{"formula": "C12H10CuN2O6", "sg": "Cc", "xc": "r2SCAN+rVV10", "average Bader charge of N [e]": -1.27, "average Bader charge of H [e]": 0.24, "average Bader charge of Cu [e]": 1.20, "average Bader charge of C [e]": 0.52, "average Bader charge of O [e]": -1.22}
{"formula": "rhodium tin sulfide RhSn4S8", "sg": "R-3m", "xc": "DFT (r2SCAN)", "average Bader charge of Rh [e]": 0.53, "average Bader charge of Sn [e]": 1.50, "average Bader charge of S [e]": -0.82}
{"formula": "PtS2Cl8", "sg": "P21/c", "xc": "r2SCAN+rVV10", "average Bader charge of Pt [e]": 0.88, "average Bader charge of S [e]": 0.63, "average Bader charge of Cl [e]": -0.27}
{"formula": "intermetallic Ba2NiPt3Sn4", "sg": "P-4m2", "xc": "DFT (r2SCAN)", "average Bader charge of Ba [e]": 1.30, "average Bader charge of Ni [e]": -0.34, "average Bader charge of Pt [e]": -1.28, "average Bader charge of Sn [e]": 0.39}
{"formula": "ZnInGaSeS3", "sg": "P1", "xc": "DFT (r2SCAN)", "average Bader charge of Zn [e]": 0.93, "average Bader charge of In [e]": 1.30, "average Bader charge of Ga [e]": 1.26, "average Bader charge of Se [e]": -0.75, "average Bader charge of S [e]": -0.91}
{"formula": "lanthanum copper oxide LaCuO3", "sg": "R-3c", "xc": "DFT (r2SCAN)", "average Bader charge of La [e]": 2.17, "average Bader charge of Cu [e]": 1.41, "average Bader charge of O [e]": -1.19}
{"formula": "intermetallic Sr2MgAg3Sn4", "sg": "P-4m2", "xc": "DFT (r2SCAN)", "average Bader charge of Sr [e]": 1.42, "average Bader charge of Mg [e]": 1.50, "average Bader charge of Ag [e]": -0.62, "average Bader charge of Sn [e]": -0.62}
{"formula": "intermetallic Lu2Zn17", "sg": "R-3m", "xc": "DFT (r2SCAN)", "average Bader charge of Lu [e]": 1.59, "average Bader charge of Zn [e]": -0.19}
{"formula": "intermetallic TiCu4ZnAl2", "sg": "P4/mmm", "xc": "DFT (r2SCAN)", "average Bader charge of Ti [e]": 1.31, "average Bader charge of Cu [e]": -0.97, "average Bader charge of Zn [e]": 0.12, "average Bader charge of Al [e]": 1.23}
{"formula": "barium plutonium oxide Ba2Pu2O7", "sg": "Imma", "xc": "r2SCAN+U", "average Bader charge of Ba [e]": 1.61, "average Bader charge of Pu [e]": 2.62, "average Bader charge of O [e]": -1.21}
{"formula": "intermetallic Au5Sn", "sg": "P-1", "xc": "DFT (r2SCAN)", "average Bader charge of Au [e]": -0.17, "average Bader charge of Sn [e]": 0.86}
{"formula": "intermetallic Mg2Pt9Cu", "sg": "P4/mmm", "xc": "DFT (r2SCAN)", "average Bader charge of Mg [e]": 1.66, "average Bader charge of Pt [e]": -0.43, "average Bader charge of Cu [e]": 0.51}
{"formula": "intermetallic Sc4NiAl", "sg": "F-43m", "xc": "DFT (r2SCAN)", "average Bader charge of Sc [e]": 1.18, "average Bader charge of Ni [e]": -2.68, "average Bader charge of Al [e]": -1.73}
{"formula": "intermetallic CaInGa", "sg": "C2/m", "xc": "DFT (r2SCAN)", "average Bader charge of Ca [e]": 1.34, "average Bader charge of In [e]": -0.51, "average Bader charge of Ga [e]": -0.83}
{"formula": "intermetallic La6Co2Au", "sg": "Immm", "xc": "DFT (r2SCAN)", "average Bader charge of La [e]": 0.80, "average Bader charge of Co [e]": -1.45, "average Bader charge of Au [e]": -1.89}
{"formula": "calcium nickel iridium germanide CaNiIrGe2", "sg": "I-4m2", "xc": "DFT (r2SCAN)", "average Bader charge of Ca [e]": 1.42, "average Bader charge of Ni [e]": -0.09, "average Bader charge of Ir [e]": -1.04, "average Bader charge of Ge [e]": -0.14}
{"formula": "intermetallic Hf2RhIr", "sg": "Cmcm", "xc": "DFT (r2SCAN)", "average Bader charge of Hf [e]": 1.73, "average Bader charge of Rh [e]": -1.76, "average Bader charge of Ir [e]": -1.70}
{"formula": "Ca2Cu7Ga3", "sg": "P2/m", "xc": "DFT (r2SCAN)", "average Bader charge of Ca [e]": 1.39, "average Bader charge of Cu [e]": -0.32, "average Bader charge of Ga [e]": -0.17}
{"formula": "cubic Sr2CaWO6", "xc": "DFT (r2SCAN)", "average Bader charge of Sr [e]": 1.67, "average Bader charge of Ca [e]": 1.55, "average Bader charge of W [e]": 3.17, "average Bader charge of O [e]": -1.34}
{"formula": "Hf4In2CN", "sg": "P-3m1", "xc": "DFT (r2SCAN)", "average Bader charge of Hf [e]": 1.55, "average Bader charge of In [e]": -0.93, "average Bader charge of C [e]": -2.29, "average Bader charge of N [e]": -2.04}
{"formula": "magnesium iridium gallium silicide Mg4Ir2GaSi", "sg": "P-6m2", "xc": "DFT (r2SCAN)", "average Bader charge of Mg [e]": 1.55, "average Bader charge of Ir [e]": -3.19, "average Bader charge of Ga [e]": 0.03, "average Bader charge of Si [e]": 0.15}
{"formula": "C17H15NO4", "sg": "P1", "xc": "r2SCAN+rVV10", "average Bader charge of C [e]": 0.08, "average Bader charge of H [e]": 0.11, "average Bader charge of O [e]": -0.84, "average Bader charge of N [e]": 0.34}
{"formula": "intermetallic ScHfGa6", "sg": "P4/mmm", "xc": "DFT (r2SCAN)", "average Bader charge of Sc [e]": 1.40, "average Bader charge of Hf [e]": 1.31, "average Bader charge of Ga [e]": -0.45}
{"formula": "lanthanum magnesium hexaaluminate (LaMgAl11O19)", "sg": "P63mc", "xc": "DFT (r2SCAN)", "average Bader charge of La [e]": 2.20, "average Bader charge of Mg [e]": 1.74, "average Bader charge of Al [e]": 2.58, "average Bader charge of O [e]": -1.70}
{"formula": "ordered Mg0.75Zn0.25Te", "sg": "P-43m", "xc": "r2SCAN+rVV10", "average Bader charge of Mg [e]": 1.60, "average Bader charge of Zn [e]": 0.64, "average Bader charge of Te [e]": -1.36}
{"formula": "intermetallic Hf2FeCo", "sg": "Fm-3m", "xc": "DFT (r2SCAN)", "average Bader charge of Hf [e]": 1.33, "average Bader charge of Fe [e]": -1.34, "average Bader charge of Co [e]": -1.31}
{"formula": "Hf3RuZn2", "sg": "P4/mmm", "xc": "DFT (r2SCAN)", "average Bader charge of Hf [e]": 1.29, "average Bader charge of Ru [e]": -1.74, "average Bader charge of Zn [e]": -1.07}
{"formula": "copper aluminum chromium selenide CuAlCr4Se8", "sg": "F-43m", "xc": "DFT (r2SCAN)", "average Bader charge of Cu [e]": 0.47, "average Bader charge of Al [e]": 2.21, "average Bader charge of Cr [e]": 1.27, "average Bader charge of Se [e]": -0.97}
{"formula": "yttrium silver carbide Y6Ag2C", "sg": "P21/c", "xc": "DFT (r2SCAN)", "average Bader charge of Y [e]": 1.37, "average Bader charge of Ag [e]": -2.60, "average Bader charge of C [e]": -2.44}
{"formula": "LiAgSb2Se4", "sg": "P2/m", "xc": "DFT (r2SCAN)", "average Bader charge of Li [e]": 0.91, "average Bader charge of Ag [e]": 0.40, "average Bader charge of Sb [e]": 1.03, "average Bader charge of Se [e]": -0.84}
{"formula": "Ca2PdAl3", "sg": "P63/mmc", "xc": "DFT (r2SCAN)", "average Bader charge of Ca [e]": 1.30, "average Bader charge of Pd [e]": -2.30, "average Bader charge of Al [e]": -0.10}
{"formula": "RbAg3Br4", "sg": "I-42m", "xc": "r2SCAN+rVV10", "average Bader charge of Rb [e]": 0.83, "average Bader charge of Ag [e]": 0.49, "average Bader charge of Br [e]": -0.57}